Formula, Space group, Case, Functional, Remark, Result, experiment
BaYAgSe3, Cmcm, "(130) surface, ending in Ag over BaSe, from the bulk band edges", r2SCAN+rVV10, -, surface ionization potential (IP) 4.37 eV, -
In3IrRh2, Cmmm, -, r2SCAN meta-GGA, -, nearest-neighbour Rh–In distance 2.76 Å; nearest-neighbour Ir–In distance 2.79 Å, -
VPuF6, P-1, -, r2SCAN+U, -, separation of the two highest valence bands in the VBM spin channel 0.08 eV, -
AuCsSe2, P4/mbm, -, r2SCAN+rVV10 shifted to the HSE06 gap, -, "computed absorption onset relative to the band gap 0.46 eV; E_onset (direct absorption, α = 10/μm) 2.54 eV; coefficient of direct absorption for 589 nm light 0.33 per μm; ideal solar cell efficiency for a 0.5 μm thick absorber with direct absorption only 14.4 %", -
Fe2Rb8O7, P2_1/c, -, r2SCAN+U and HSE06, -, frequency of the strongest IR mode 526 cm⁻¹; IR intensity of the most intense mode 1421 km/mol; total integrated IR intensity 6789 km/mol; highest polar LO phonon frequency 643 cm⁻¹, -
La5Sb4Te, Immm, -, r2SCAN+rVV10, -, compression modulus 58 GPa, -
Au4Al, P213, "(001) surface, 13.8 Å film", N12, doubtful: it includes the strain energy of another functional's geometry, surface energy 1.19 J/m², -
CeKON, R3m, -, r2SCAN meta-GGA, -, electric field gradient V_zz at K -2.95 ×10²¹ V/m²; η of the EFG at K 0.00; abs(C_Q) for K 4.31 MHz; highest ν_NQR(K) 2.15 MHz; electric field gradient V_zz at Ce 27.2 ×10²¹ V/m²; η of the EFG at Ce 0.00, -
Ir2SrGe2, I4/mmm, electrons in the conduction band, HSE06 + spin-orbit coupling, -, maximum PF/τ at 300 K 0.012 ×10¹⁰ W/(m K² s); maximum PF/τ at 600 K 0.055 ×10¹⁰ W/(m K² s); maximum PF/τ at 900 K 0.14 ×10¹⁰ W/(m K² s), -
Bi12RuO20, I23, -, r2SCAN meta-GGA, -, magnetic moment 0.00 μ_B/atom, -
Heusler GaVNi2, -, -, r2SCAN meta-GGA, -, compression modulus 207 GPa, -
IrSr2P, P2_1/m, -, r2SCAN+rVV10, -, mean atomic volume 25.9 Å3/atom, -
ordered Mg0.75Cd0.25Te, P-43m, -, "r2SCAN, of the electrons alone, at long wavelengths", -, linear birefringence 0.000; optical refractive index 2.343, -
Li2RbBN2, I4/mmm, -, DFT (PBEsol), -, compression modulus 57 GPa, -
Na2Cr2O7, P-1, -, r2SCAN meta-GGA, -, ΔH_f -1.95 eV/atom, formation enthalpy = -1978.6 kJ/mol (298 K)
Nb3In–gallium arsenide (110) interface, -, -, r2SCAN meta-GGA, -, interface energy E_int 0.50 J/m², -